Simulation summary

When Nb2RuCu (Cmmm, orthorhombic) is calculated with DFT (PBEsol), the Poisson's ratio (Hill average) is 0.370, the longitudinal speed of sound in a polycrystal is 5.570 km/s, the transverse speed of sound in a polycrystal is 2.533 km/s and the elastic Debye temperature is 344.7 K.
We ran HSE06 + spin-orbit coupling on BaCuAs (P-6m2, hexagonal) and found that its undoped Seebeck coefficient (600 K) is 282 μV/K and its undoped Seebeck coefficient (900 K) is 189 μV/K.
We ran r2SCAN with HSE06 band edges on a Sr-on-Ca antisite (SrCa) in ordered Sr0.5Ca0.5CO3 (Pmc21, orthorhombic) (under the most favorable growth conditions for the defect) (remark: further charges may be stable) and found that its formation energy with Fermi level in mid gap is 0.18 eV.
We ran r2SCAN+rVV10 shifted to the HSE06 gap on C13H13ClFNO6 (P21) and found that its refractive index at long wavelengths is 1.67, its electronic permittivity is 2.79, its refractive index at 589 nm is 1.70, its birefringence at long wavelengths is 0.195, its birefringence at 589 nm is 0.215 and its Abbe number is 33.
When unstrained BN (hBN, P63/mmc) is measured, the exciton binding energy is 149 meV (single crystal, optical absorption and cathodoluminescence). When unstrained BN (zincblende, F-43m) is measured, the refractive index is 2.117 (visible range). When BN (Fmm2) (+1.8% shear strain between [001] and [010]) is calculated with HSE06+BSE, the binding energy of the lowest direct exciton is 0.748 eV, the energy of the lowest bright exciton is 5.068 eV and the refractive index at 589 nm with excitons is 2.193.
When Sr2AgAu7 (P-4m2, tetragonal) is calculated with r2SCAN meta-GGA, the colour CIELAB (L*) is 77, the colour CIELAB (a*) is -2, the colour CIELAB (b*) is 12 and the colour CIELAB (C*) is 12.
When SrMg2AuSi (I4mm, tetragonal) is calculated with r2SCAN meta-GGA, the colour CIELAB (L*) is 80, the colour CIELAB (a*) is -4, the colour CIELAB (b*) is -1 and the colour CIELAB (C*) is 5.
When tetragonal BaS3(001)/tetragonal HgCdTe2(100) [zincblende (110)] is calculated with r2SCAN+rVV10 with HSE06 band edges, the valence offset (film less substrate) is -1.52 eV and the conduction offset (film less substrate) is 0.502 eV.
We ran r2SCAN meta-GGA on S substituting for O (site 3 of 4) in MgZn3O4 (Pmc21) (1 in 16) and found that its lattice constant a is 3.282 Å, its lattice constant b is 11.36 Å, its lattice constant c is 5.246 Å, its mean distance from the doped site to its 4 nearest neighbours is 2.257 Å and its change in volume per atom is 3.495 %.
When Ba2Zn2Sb2O (P63/mmc) is calculated with HSE06 + spin-orbit coupling, the undoped Seebeck coefficient (600 K) is -42 μV/K and the undoped Seebeck coefficient (900 K) is -95 μV/K.
When MnPd2In (Fm-3m, cubic) ((001) biaxial strain, ε∥ = +1.5%, ε⊥ = 0) is calculated with PBEsol+DMFT, the largest lasting moment of a d shell in the paramagnet is 4.047 μB and the largest instantaneous moment of a d shell is 4.121 μB.
When silicon magnesium oxynitride glass (Si0.82Mg0.18O1.463N0.238) is calculated with r2SCAN with HSE06's shift (remark: a learned potential made the glass), the calculated Tauc gap is 6.116 eV and the refractive index at 633 nm is 1.589.
When C8H20Cl4N2Pb (P21/c, monoclinic) is calculated with r2SCAN+rVV10, the calculated least direct gap is 3.43 eV and the calculated band gap with spin-orbit coupling is 2.59 eV.
When LiBa2Fe2N3 (C2/c, monoclinic) (T = 600 K) is calculated with r2SCAN meta-GGA, the lattice thermal conductivity within one 100 nm grain (a) is 1.6 W/(m K), the lattice thermal conductivity within one 100 nm grain (b) is 1.3 W/(m K) and the lattice thermal conductivity within one 100 nm grain (c) is 1.4 W/(m K).
When Y4Au2In5 (P2/m, monoclinic) is calculated with r2SCAN meta-GGA, the bulk modulus is 68 GPa.
We ran r2SCAN+rVV10 on the (100) surface of NbIr (P4/mmm, tetragonal) and found that its surface energy is 3.23 J/m².
When ScHfIrZn (F-43m, cubic) is calculated with r2SCAN meta-GGA, the volume is 17.5 Å³ per atom.
When Ti4GeC2As (P-6m2, hexagonal) is calculated with r2SCAN meta-GGA, the states at the Fermi level per eV per atom of its element (Ti 3d) is 0.57, the states at the Fermi level per eV per atom of its element (Ge 4s) is 0.008, the states at the Fermi level per eV per atom of its element (Ge 4p) is 0.12, the states at the Fermi level per eV per atom of its element (C 2p) is 0.027, the states at the Fermi level per eV per atom of its element (As 4s) is 0.004 and the states at the Fermi level per eV per atom of its element (As 4p) is 0.24.
When the (001) surface of Pt3Sb (I4/mmm, tetragonal) (terminated by half a plane of Sb, with Pt beneath) is calculated with r2SCAN meta-GGA, the work function is 4.71 eV.
When HfZr2P (Cmcm) is calculated with r2SCAN meta-GGA, the states at the Fermi level is 0.86 per eV per atom.
We ran r2SCAN+rVV10 with HSE06 band edges on cubic AlP(110)/rhombohedral SrUO4(11-20) and found that its valence offset (film less substrate) is 2.25 eV and its conduction offset (film less substrate) is 1.15 eV.
We ran r2SCAN+rVV10 with HSE06 band edges on a vacancy on the Bi sublattice (VBi) in LaMg3Bi3 (R-3, rhombohedral) and found that its transition level above valence band (+1/0) is 0.72 eV and its transition level below conduction band (+1/0) is 0.33 eV.
When BaScZn4 (Pmmm, orthorhombic) is calculated with DFT (PBEsol), the bulk modulus is 47 GPa.
We ran r2SCAN meta-GGA on ScRuIrSi2 (I-4m2, tetragonal) and found that its field gradient Vzz (Sc) is -2.94 ×10²¹ V/m², its field gradient's asymmetry (Sc) is 0.00, its quadrupole coupling size (Sc) is 15.6 MHz, its highest NQR line (Sc) is 3.35 MHz and its field gradient's asymmetry (Ru) is 0.00.
We ran r2SCAN meta-GGA on La2ScIn2 (P4/mbm) and found that its Neel temperature is 27 K, its mean field temperature is 42 K, its Curie Weiss temperature is 26 K and its magnon bandwidth is 54 meV.
We ran r2SCAN+U on V4O3F5 (Cm, monoclinic) and found that its electron density of states mass is 2.0 m_e, its effective density of conduction states at 300 K is 7.2e+19 per cm³, its distance to the next conduction band of its spin is 0.21 eV, its distance to the conduction bottom of the other spin is 1.67 eV, its hole mass is 2.8 m_e and its hole density of states mass is 4.2 m_e.
When Cu5Au5Zn2 (C2/m, monoclinic) is calculated with r2SCAN meta-GGA, the absorption of a small sphere in water (400 to 700 nm) is 29 μm²/μm³ and the absorption of a small sphere in water (700 to 1350 nm) is 1.4 μm²/μm³.
When ordered In0.25Ga0.75P0.75As0.25 (P3m1, trigonal) is calculated with GFN1-xTB (tight binding), the lowest optical phonon at the zone centre (negative if imaginary) is 44.37 cm⁻¹.
We ran r2SCAN+rVV10 on KErS2 (R-3m) and found that its rms displacement at 298 K (K, c) is 0.106 Å, its rms displacement at 298 K (K, perpendicular to c) is 0.121 Å, its rms displacement at 298 K (Er, c) is 0.091 Å, its rms displacement at 298 K (Er, perpendicular to c) is 0.079 Å, its rms displacement at 298 K (S, c) is 0.090 Å and its rms displacement at 298 K (S, perpendicular to c) is 0.087 Å.
When Ni5B2 (C2/c, monoclinic) is calculated with DFT (PBEsol), the density is 8.31 g/cm³, the energy above competing phases is 4 meV/atom and the states at Fermi level is 0.48 per eV per atom.
When La2Te (I4/mmm, tetragonal) is calculated with r2SCAN+rVV10, the resistivity times mean free path along worst axis is 35.6 ×10⁻¹⁶ Ω m².
When C12H16AuNS (P-1, triclinic) is calculated with r2SCAN+rVV10, the quadrupole coupling size (S) is 30.0 MHz and the highest NQR line (S) is 15.8 MHz.